Computed values

We ran r2SCAN on NaTaN2 [I-42d] and found that its net magnetic moment is 0.00 μB per atom. We ran r2SCAN+rVV10 on Bi4Se3S3 [Pmc2_1] and found that its bulk over shear modulus is 2.11, its longitudinal sound speed is 2.83 km/s, its transverse sound speed is 1.52 km/s, its mean sound speed is 1.70 km/s, its Debye temperature is 170 K and its minimum lattice thermal conductivity is 0.37 W/(m K). When BaPbBO3Br [P3] (under biaxial strain of -1.2% in the (0001) plane) is calculated with GLLB-SC, the theoretical smallest direct gap is 6.973 eV. When LiCoSe2 [P-3m1] is calculated with r2SCAN, the field gradient Vzz (Li) is -0.033 ×10²¹ V/m², the field gradient's asymmetry (Li) is 0.00, the quadrupole coupling size (Li) is 0.032 MHz, the highest NQR line (Li) is 0.016 MHz, the field gradient Vzz (Co) is 1.80 ×10²¹ V/m² and the field gradient's asymmetry (Co) is 0.00. We ran r2SCAN with HSE06 band edges on the Va_O defect in Pb4O(BO3)(PO4) [P2_1/c] (4e Wyckoff site, (x, y, z) = (0.21, 0.72, 0.16)) (remark: further charges may be stable) and found that its zero phonon line (hole capture at charge 0) is 2.15 eV, its relaxation energy (hole capture at charge 0) is 0.67 eV, its mean phonon energy (hole capture at charge 0) is 40 meV, its classical barrier to nonradiative capture (hole capture at charge 0) is 0.81 eV, its emission peak if radiative (hole capture at charge 0) is 1.48 eV and its emission width at 300 K (hole capture at charge 0) is 0.48 eV. We ran r2SCAN on Ti2AuGa2 [P4/mbm] and found that its states at the Fermi level per eV per atom of its element (Ti 3d) is 0.79, its states at the Fermi level per eV per atom of its element (Au 5d) is 0.092, its states at the Fermi level per eV per atom of its element (Ga 4s) is 0.009 and its states at the Fermi level per eV per atom of its element (Ga 4p) is 0.11. When Sc2HfZrO [P4/mmm] is calculated with r2SCAN, the unscreened plasma energy of free electrons is 2.54 eV, the least unscreened plasma energy over polarisations is 2.43 eV, the lowest plasmon is 7.46 eV, the plasmonic quality −ε1/ε2 at 633 nm is 0.22, the sunlight absorbed by an opaque piece is 41 % and the daylight through a 10 nm film is 27 %. We ran MS1 on a neutral O interstitial in MnGa4Al [I4/mcm] (24-atom cell) and found that its density of states within about 0.4 eV of the Fermi level is 0.431 states/eV per atom, its spin polarisation near the Fermi level is -16.79 % and its largest spin moment on one atom is 1.854 μB. When ZrV(PO4)2 [C2/m] is calculated with r2SCAN+U shifted to the HSE06 gap, the theoretical onset above band gap is 0.34 eV, the onset of direct absorption at 10 per μm is 3.06 eV, the direct absorption at 589 nm is 0.00 per μm and the efficiency of an ideal solar cell 0.5 μm thick by direct absorption is 7.6 %. When GdScSi [I4/mmm] is calculated with r2SCAN, the mean phonon frequency (Gd) is 95 cm-1, the mean phonon frequency (Sc) is 181 cm-1 and the mean phonon frequency (Si) is 238 cm-1. When Ge4SF6 [R3] (1.5 GPa) is calculated with r2SCAN+D3(BJ), the lattice constant a is 8.285 Å, the lattice constant c is 9.105 Å, the density is 4.018 g/cm³, the mean distance to the nearest neighbour is 1.927 Å, the shortest distance from Ge to its first shell of neighbours is 1.828 Å and the longest distance from Ge to its first shell of neighbours is 2.029 Å. We ran r2SCAN+rVV10 on ReBr2Cl2 [Cmmm] and found that its formation energy is -0.61 eV per atom. We ran r2SCAN on MnCu4Au [F-43m] and found that its theoretical band gap with spin-orbit coupling is 0.00 eV. We ran r2SCAN on pentlandite-type Co8PdS8 and found that its mean Bader charge (Co) is 0.54 e, its mean Bader charge (Pd) is 0.42 e and its mean Bader charge (S) is -0.59 e. When hole-type charge carriers in Na(H3PO4)(HSO4) [P2_1] is calculated with HSE06 with spin–orbit coupling (remark: The holes are so heavy that they may hop rather than move in bands, which the calculation assumes), the Seebeck coefficient at 900 K (doping 1e+18 per cm³) is 855 μV/K, the Seebeck coefficient at 900 K (doping 1e+19 per cm³) is 656 μV/K, the Seebeck coefficient at 900 K (doping 1e+20 per cm³) is 458 μV/K and the Seebeck coefficient at 900 K (doping 1e+21 per cm³) is 258 μV/K. We ran r2SCAN on NiCu3Al6 [P3m1] and found that its volume is 14.2 Å³ per atom.